Calculated properties

compound; symmetry; theory; result
tetragonal LaCoCuGe2; I-4m2, No. 119; r2SCAN meta-GGA; "La-site V_zz 0.61 ×10²¹ V/m²; (V_xx − V_yy)/V_zz at the La site 0.00; La quadrupolar coupling magnitude 3.06 MHz; La NQR frequency ν_NQR (highest line) 0.656 MHz; Co-site V_zz -3.02 ×10²¹ V/m²; (V_xx − V_yy)/V_zz at the Co site 0.00"
ZnNiGaO4; C2/c; r²SCAN+U; "Zn-site V_zz -0.53 ×10²¹ V/m²; (V_xx − V_yy)/V_zz at the Zn site 0.13; Zn quadrupolar coupling magnitude 1.57 MHz; Zn NQR frequency ν_NQR (highest line) 0.468 MHz; Ni-site V_zz -5.36 ×10²¹ V/m²; (V_xx − V_yy)/V_zz at the Ni site 0.08"
Ba3CaPt2O9; C2/c; r2SCAN meta-GGA; "Ca-site V_zz -0.29 ×10²¹ V/m²; (V_xx − V_yy)/V_zz at the Ca site 0.62; Ca quadrupolar coupling magnitude 0.290 MHz; Ca NQR frequency ν_NQR (highest line) 0.060 MHz"
tetragonal Pt2CuB2; I4/mmm, No. 139; r2SCAN meta-GGA; "Cu-site V_zz 3.25 ×10²¹ V/m²; (V_xx − V_yy)/V_zz at the Cu site 0.00; Cu quadrupolar coupling magnitude 17.3 MHz; Cu NQR frequency ν_NQR (highest line) 8.63 MHz; B-site V_zz -0.92 ×10²¹ V/m²; (V_xx − V_yy)/V_zz at the B site 0.00"
Ca2RhPd3Ge4; P-4m2; r2SCAN meta-GGA; "Ca-site V_zz 0.80 ×10²¹ V/m²; (V_xx − V_yy)/V_zz at the Ca site 0.22; Ca quadrupolar coupling magnitude 0.790 MHz; Ca NQR frequency ν_NQR (highest line) 0.168 MHz; Rh-site V_zz -0.99 ×10²¹ V/m²; (V_xx − V_yy)/V_zz at the Rh site 0.00"
triclinic CoNi4Pt7; P-1, No. 2; r2SCAN meta-GGA; "Co-site V_zz 2.92 ×10²¹ V/m²; (V_xx − V_yy)/V_zz at the Co site 0.68; Co quadrupolar coupling magnitude 29.7 MHz; Co NQR frequency ν_NQR (highest line) 6.04 MHz"
orthorhombic YMg5Pd2; Immm, No. 71; r2SCAN meta-GGA; "Y-site V_zz 9.48 ×10²¹ V/m²; (V_xx − V_yy)/V_zz at the Y site 0.06; Pd-site V_zz -2.58 ×10²¹ V/m²; (V_xx − V_yy)/V_zz at the Pd site 0.04; Pd quadrupolar coupling magnitude 41.1 MHz; Pd NQR frequency ν_NQR (highest line) 12.3 MHz"
tetragonal MgMnGa2; P4/mmm, No. 123; r2SCAN meta-GGA; "Mg-site V_zz 0.56 ×10²¹ V/m²; (V_xx − V_yy)/V_zz at the Mg site 0.00; Mg quadrupolar coupling magnitude 2.68 MHz; Mg NQR frequency ν_NQR (highest line) 0.804 MHz; Mn-site V_zz 0.91 ×10²¹ V/m²; (V_xx − V_yy)/V_zz at the Mn site 0.00"
monoclinic CaAl2SiO6; P2/c, No. 13; r2SCAN meta-GGA; "Si-site V_zz -1.58 ×10²¹ V/m²; (V_xx − V_yy)/V_zz at the Si site 0.53"
monoclinic KHgIBr2; P21/m, No. 11; r²SCAN+rVV10; "K-site V_zz 0.45 ×10²¹ V/m²; (V_xx − V_yy)/V_zz at the K site 0.85; K quadrupolar coupling magnitude 0.662 MHz; K NQR frequency ν_NQR (highest line) 0.369 MHz; I-site V_zz 61.4 ×10²¹ V/m²; (V_xx − V_yy)/V_zz at the I site 0.11"
orthorhombic GdPoAt; Pmmn, No. 59; r²SCAN+rVV10; "Gd-site V_zz 4.08 ×10²¹ V/m²; (V_xx − V_yy)/V_zz at the Gd site 0.22; Gd quadrupolar coupling magnitude 125 MHz; Gd NQR frequency ν_NQR (highest line) 63.1 MHz; Po-site V_zz 5.06 ×10²¹ V/m²; (V_xx − V_yy)/V_zz at the Po site 1"
tetragonal HfNi9Zn2; P4/mmm, No. 123; r2SCAN meta-GGA; "Hf-site V_zz 0.95 ×10²¹ V/m²; (V_xx − V_yy)/V_zz at the Hf site 0.00; Hf quadrupolar coupling magnitude 77.3 MHz; Hf NQR frequency ν_NQR (highest line) 16.6 MHz; Zn-site V_zz 0.18 ×10²¹ V/m²; (V_xx − V_yy)/V_zz at the Zn site 0.00"
triclinic C11H9CdN7O4; P-1, No. 2; r²SCAN+rVV10; "Cd-site V_zz -5.02 ×10²¹ V/m²; (V_xx − V_yy)/V_zz at the Cd site 0.70"
hexagonal Ti2Fe3Zn; P63/mmc, No. 194; r2SCAN meta-GGA; "Zn-site V_zz -5.09 ×10²¹ V/m²; (V_xx − V_yy)/V_zz at the Zn site 0.00; Zn quadrupolar coupling magnitude 15.0 MHz; Zn NQR frequency ν_NQR (highest line) 4.50 MHz"
stannite Cu2ZnGeSe4; I-42m; r2SCAN meta-GGA; "Cu-site V_zz -1.43 ×10²¹ V/m²; (V_xx − V_yy)/V_zz at the Cu site 0.00; Cu quadrupolar coupling magnitude 7.59 MHz; Cu NQR frequency ν_NQR (highest line) 3.79 MHz; Zn-site V_zz 1.55 ×10²¹ V/m²; (V_xx − V_yy)/V_zz at the Zn site 0.00"
antiperovskite Mn3IrN; Pm-3m; r2SCAN meta-GGA; "Mn-site V_zz -3.70 ×10²¹ V/m²; (V_xx − V_yy)/V_zz at the Mn site 0.00; Mn quadrupolar coupling magnitude 29.5 MHz; Mn NQR frequency ν_NQR (highest line) 8.85 MHz; N-site V_zz -0.12 ×10²¹ V/m²; (V_xx − V_yy)/V_zz at the N site 0.00"